Calculated properties

According to r2SCAN+DMFT at 600 K with a fixed double counting, Sm2MnN2 (I4/mmm) (double counting: fixed, bands: r2scan, kelvin: 600) has a resistivity's change with a tenth of the assumed scattering rate of 30 %, a paramagnet's power factor at 600 K by DMFT of 0.0 μW/(cm K²) and a paramagnet's electronic thermal conductivity at 600 K by DMFT of 8.0 W/(m K).